DFT results

crystal  symmetry  functional  result
ordered Cs0.5Na1.5O  C2/m  MACE-MPA-0 (machine-learned potential)  volume of the unit cell (24 atoms) 500.0 Å³
C15 Al2Sc  -  GGA-PBE  volume of the unit cell (Z = 8) 436.3 Å³
weberite-type NbNd3O7  Cmcm  HSE  volume of the unit cell 627.9 Å³; number of formula units Z 4
ZnLiNaS2  P3m1  HSE  volume of the unit cell 92.15 Å³; number of formula units Z 1
α-MgH2  -  MACE-MPA-0 (machine-learned potential)  volume of the unit cell 60.82 Å³; number of atoms in the cell 6; volume per atom 10.14 Å³
GeAs2  Pbam  rVV10  volume of the unit cell (Z = 8) 601.6 Å³; volume per atom 25.06 Å³
GaNiMo  P-62m  GGA-PBEsol  volume of the unit cell 118.4 Å³; number of formula units Z 3; volume per atom 13.15 Å³
SrNa4As2  R-3m  MACE-MPA-0 (machine-learned potential)  volume of the unit cell (hexagonal axes) 539.0 Å³; number of atoms in the cell 21
TiKO2  I-42d  r2SCAN+U  volume of the unit cell (Z = 4) 253.6 Å³; volume per atom 15.85 Å³
Sn3Si2GeO12  P2  PET-OMAD-S (machine-learned potential)  volume of the unit cell (Z = 1) 253.1 Å³
FeSrO2  P4/mmm  SevenNet-l3i5 (machine-learned potential)  volume of the unit cell 57.71 Å³; number of formula units Z 1; volume per atom 14.43 Å³
Rb6Au2Se  R-3m  r2SCAN+rVV10  volume of the unit cell (hexagonal axes) 1225 Å³; number of formula units Z 3; volume per atom 45.38 Å³
Ba2Sb2O5  P21/c  SevenNet-l3i5 (machine-learned potential)  volume of the unit cell (Z = 2) 341.5 Å³
Ba2BeP2  Ibam  r2SCAN+rVV10  volume of the unit cell (Z = 4) 528.8 Å³; volume per atom 26.44 Å³
ordered Zn0.5Hg0.5Se  P-4m2  PET-OMat-S (machine-learned potential)  volume of the unit cell 216.3 Å³; number of atoms in the cell 8
Ta2ZrSi2C2  R-3m  r²SCAN  volume of the unit cell (hexagonal axes) 289.8 Å³; number of atoms in the cell 21; volume per atom 13.80 Å³
Si2Ge3C  Imm2  AM05  volume of the unit cell 215.9 Å³; number of atoms in the cell 12
HgBa2Ca2Cu3O8  P4/mmm  GGA-PBEsol  volume of the unit cell 233.6 Å³; number of formula units Z 1
CuRu2Mo  I4/mmm  MACE-MPA-0 (machine-learned potential)  volume of the unit cell (8 atoms) 110.4 Å³
PaInSr2O6  I4/m  GGA-PBE  volume of the unit cell (Z = 2) 308.2 Å³
2H-SnS2  P-3m1  revPBE+D3(BJ)  volume of the unit cell 64.50 Å³; number of atoms in the cell 3
Ho5Ru19P12  P-62m  r²SCAN  volume of the unit cell 528.8 Å³; number of formula units Z 1
Cu3Sb2  Pn-3m  PET-OMat-S (machine-learned potential)  volume of the unit cell (10 atoms) 211.4 Å³
ZnInNS  R3m  r2SCAN+rVV10  volume of the unit cell (hexagonal axes) 619.2 Å³; number of atoms in the cell 36; volume per atom 17.20 Å³
ZnTe  P4/nmm  rVV10  volume of the unit cell (Z = 2) 112.8 Å³
ThBaAt6  P-31c  r²SCAN  volume of the unit cell 921.8 Å³; number of atoms in the cell 16
Sn3Mg4  Immm  SevenNet-0 (machine-learned potential)  volume of the unit cell 335.0 Å³; number of atoms in the cell 14
AlHf2C MAX phase  P63/mmc  GGA-PBEsol  volume of the unit cell (8 atoms) 130.2 Å³
AuMgAs  P63mc  AM05  volume of the unit cell (6 atoms) 114.5 Å³
ZnRh2Hf  P4/mmm  OFR2  volume of the unit cell (4 atoms) 59.11 Å³
Pd2AuIn  P42/mmc  r²SCAN  volume of the unit cell (16 atoms) 269.1 Å³
Ir3Ba4O10  Cmce  r²SCAN  volume of the unit cell 1016 Å³; number of atoms in the cell 68